Simulation summary

lithium nickel nitride (Li₇Ni₂N₃) (P3̄m1), double counting: fixed, bands: r2scan, kelvin: 600 by r²SCAN+DMFT at 600 K with a fixed double counting -> minimum of the magnetic-ion character at the VBM and at the CBM (DMFT, 0 if gapless or if the gap is set by a wide band) 0.00 %
VMo3Se8 (P-6m2) by r²SCAN+DMFT at 600 K with a fixed double counting -> minimum of the magnetic-ion character at the VBM and at the CBM (DMFT, 0 if gapless or if the gap is set by a wide band) 0.00 %
intermetallic Ti₄ZnGa₅ (P4/m), double counting: fixed, bands: r2scan, kelvin: 600 by r²SCAN+DMFT at 600 K with a fixed double counting -> minimum of the magnetic-ion character at the VBM and at the CBM (DMFT, 0 if gapless or if the gap is set by a wide band) 0.00 %
scandium chromium iron carbide (Sc₂CrFeC₄) (P6̄m2), double counting: fixed, bands: r2scan, kelvin: 600 by r²SCAN+DMFT at 600 K with a fixed double counting -> minimum of the magnetic-ion character at the VBM and at the CBM (DMFT, 0 if gapless or if the gap is set by a wide band) 0.00 %
ruthenium niobium oxide (RuNbO₄) (C2/m), double counting: following, bands: pbesol, kelvin: 600 by PBEsol+DMFT at 600 K -> minimum of the magnetic-ion character at the VBM and at the CBM (DMFT, 0 if gapless or if the gap is set by a wide band) 0.00 %
cobalt nickel palladium silicide (CoNiPd₆Si₄) (P6̄2m), double counting: fixed, bands: pbesol, kelvin: 600 by PBEsol+DMFT at 600 K with a fixed double counting -> minimum of the magnetic-ion character at the VBM and at the CBM (DMFT, 0 if gapless or if the gap is set by a wide band) 0.00 %
intermetallic Ti₁₂MnAl₃ (P6̄m2), double counting: fixed, bands: pbesol, kelvin: 600 by PBEsol+DMFT at 600 K with a fixed double counting -> minimum of the magnetic-ion character at the VBM and at the CBM (DMFT, 0 if gapless or if the gap is set by a wide band) 0.00 %
CrAl4 (Im-3m), double counting: fixed, kelvin: 600 by PBEsol+DMFT at 600 K with a fixed double counting -> minimum of the magnetic-ion character at the VBM and at the CBM (DMFT, 0 if gapless or if the gap is set by a wide band) 0.00 %
V2Pd3 (Immm) by PBEsol+DMFT at 600 K with a fixed double counting -> minimum of the magnetic-ion character at the VBM and at the CBM (DMFT, 0 if gapless or if the gap is set by a wide band) 0.00 %
Li2MgFeO4 (Pmn21) by PBEsol+DMFT at 600 K -> minimum of the magnetic-ion character at the VBM and at the CBM (DMFT, 0 if gapless or if the gap is set by a wide band) 43 %
sodium manganese sulfide (Na₂Mn₂S₃) (C2/c) by r²SCAN+DMFT at 600 K -> minimum of the magnetic-ion character at the VBM and at the CBM (DMFT, 0 if gapless or if the gap is set by a wide band) 38 %
L10 iron palladium (P4/mmm) by PBEsol+DMFT at 600 K with a fixed double counting -> minimum of the magnetic-ion character at the VBM and at the CBM (DMFT, 0 if gapless or if the gap is set by a wide band) 0.00 %, DMFT lasting moment m averaged over the Fe sites 2.77 μ_B
Hf3V6MnAl2 (P3m1), double counting: fixed, bands: r2scan, kelvin: 600 by r²SCAN+DMFT at 600 K with a fixed double counting -> minimum of the magnetic-ion character at the VBM and at the CBM (DMFT, 0 if gapless or if the gap is set by a wide band) 0.00 %
MnAl6 (Cmcm) by PBEsol+DMFT at 600 K with a fixed double counting -> minimum of the magnetic-ion character at the VBM and at the CBM (DMFT, 0 if gapless or if the gap is set by a wide band) 0.00 %
CoGeS3 (P42/mnm), double counting: following, bands: pbesol, kelvin: 600 by PBEsol+DMFT at 600 K -> minimum of the magnetic-ion character at the VBM and at the CBM (DMFT, 0 if gapless or if the gap is set by a wide band) 49 %
HfTiMnNiSi₂ (P31m) by PBEsol+DMFT at 600 K with a fixed double counting -> minimum of the magnetic-ion character at the VBM and at the CBM (DMFT, 0 if gapless or if the gap is set by a wide band) 0.00 %